DFT results

Q: What does PBE0 give for Hg2Cd2SeTe3 [P3m1]?
A: The cell volume is 269.7 Å³ and the number of formula units Z is 1.

Q: What does SevenNet-l3i5 (machine-learned potential) give for Sc2HfN3 [I4/mmm]?
A: The volume of the conventional unit cell is 138.0 Å³, the number of atoms in the cell is 12 and the volume per atom is 11.50 Å³.

Q: What does r²SCAN give for Sr4H3F5 [P-43m]?
A: The volume of the unit cell is 196.2 Å³ and the number of atoms in the cell is 12.

Task: estimate the SevenNet-l3i5 (machine-learned potential) result for LaIn2BiTe4 [P2/m].
Answer: volume of the conventional unit cell 295.5 Å³ and number of atoms in the cell 8